Computed values

We ran LDA on BaThO3 [Pnma] and found that its density is 7.97 g cm⁻³. Experimentally, BaThO3 (phase not stated) has a density of 7.66 g/cm³ (given as specific gravity). We ran PBE on the (0 1 0) GaAl₄As₅ surface [Cm, no. 8] (6.0 Å film) and found that its surface ionization energy is 5.32 eV. When CdFe2S4 [I-4] is calculated with r²SCAN, the density is 3.70 g cm⁻³, the formation energy with respect to competing phases is 31 meV atom⁻¹ and the cohesive energy per atom is 3.76 eV atom⁻¹. We ran r²SCAN on Ca₄Al₂Si₂O₁₁ [C2, no. 5] and found that its shear modulus of elasticity is 89 GPa and its Young's modulus E is 223 GPa.